DFT-HSE06 run on MnAs₂O₆ (space group P-31m) finished: calculated least direct gap = 3.83 eV
DFT-r2SCAN run on GaₓMo₁₋ₓN (x = 0.625) (space group P6₃mc), random solid solution (remark: The cell didn't keep the structure that is given, since its atoms lie 0.29 Å (rms) from their sites, so its values are those of a distorted form) finished: volume = 12 Å³/atom
r2SCAN+rVV10 run on Rb2Ag2VTe4 (space group C222) finished: states at the Fermi level = 0.26 per eV per atom
DFT-r2SCAN run on NbCoRhCu (space group F-43m) finished: reflectance (450 nm) = 59 %, reflectance (550 nm) = 55 %, reflectance (633 nm) = 57 %, reflectance (650 nm) = 57 %
r2SCAN+U fit to orders run on bismuth manganese trioxide (space group P2₁/c), transition: Curie finished: mean-field Curie temperature by the fit to orders = 605 K, Curie-Weiss temperature by the fit to orders = 534 K, magnon bandwidth by the fit to orders = 167 meV, spin-wave stiffness by the fit to orders = 190 meV Å²; vs observed: BiMnO3 (monoclinic distorted perovskite): Curie-Weiss temperature = 110 K (magnetic susceptibility)
r2SCAN+rVV10 run on C₅H₇FO₄ (space group P2₁/c) finished: energy of formation = -0.6 eV/atom
DFT-HSE06 run on 4H-SiC (space group P63mc), Mg on Si's site next to Ti on Si's site finished: net spin moment (charge -1) = 1 μB, net spin moment (charge -2) = 0 μB
DFT-r2SCAN run on LaMgCuAu (space group F-43m) finished: states at the Fermi level = 0.89 per eV per atom
DD-RSH-CAM run on SrSnF6 (space group Fm-3m), interstitial H finished: transition level above valence band (+1/-1) = 10.03 eV, transition level below conduction band (+1/-1) = 3.60 eV
DFT-r2SCAN run on FrRbAt₂O₆ (space group Pm) finished: distance to the next valence band = 0.59 eV
DFT-HSE06 run on BaBi₂B₄O₁₀ (space group P2₁/c) finished: electronic permittivity = 3.71, refractive index = 1.93, birefringence = 0.056, reflectance below the gap = 0.100, electronic polarisability = 22.4 Å³ per formula unit
r2SCAN and r2SCAN+rVV10 run on HgBeTe2 (space group I-42d) finished: static permittivity = 15
DFT-PBEsol run on aluminum orthovanadate (space group F-43m), germanium dopant on an aluminum site, 1 in 8 finished: substitution energy = 4.9 eV
PET-OMAD-S (machine-learned potential) run on lithium aluminum ditelluride (space group I-42d) finished: highest zone-centre vibration of the computed cell = 337.2 cm⁻¹
DFT-r2SCAN run on ZnSc₂O₄ spinel (100) surface, terminated by a half layer of Zn over Sc₂O₄ finished: surface energy = 1.3 J/m2
DFT-r2SCAN run on Li3PaU2Se6 (space group C2/m) finished: states at the Fermi level = 0.41 per eV per atom
vdW-DF-cx run on LiZrPdAl (space group F-43m) finished: lowest optical phonon at the zone centre (negative if imaginary) = 190.3 cm⁻¹
DFT-r2SCAN run on K₂SnP₂ (space group Ibam) finished: r2SCAN gap without the coupling = 1.64 eV
r2SCAN+U run on MnPtSbO₆ (space group C2/c), at 600 K finished: frequency below which heat is carried in 100 nm grains (50%) = 95 cm-1, frequency below which heat is carried in 100 nm grains (90%) = 246 cm-1
DFT-r2SCAN run on MnFeAs (20-21) surface (space group P-62m) finished: surface energy = 1.0 J/m2
r2SCAN+rVV10 run on KCdAs (001) surface (space group P4/nmm) finished: surface ionization energy = 1.9 eV
r2SCAN+rVV10 run on LiFeSeS (space group Pna2₁) finished: net moment = 0.0 μB/atom
DFT-r2SCAN run on Sc₆Co₂Sn (space group Immm) finished: electrons per atom (filled shells, Sc 3d) = 1.9, band centre from the Fermi level (filled shells, Sc 3d) = -1.46 eV, electrons per atom (filled shells, Co 3d) = 8.0, band centre from the Fermi level (filled shells, Co 3d) = -1.74 eV, electrons per atom (filled shells, Sn 5s) = 1.4, band centre from the Fermi level (filled shells, Sn 5s) = -7.89 eV
DFT-r2SCAN run on CrRh₇ (space group Fm-3m) finished: states at the Fermi level per eV per atom of its element (Cr 3d) = 0.80, states at the Fermi level per eV per atom of its element (Rh 4d) = 0.97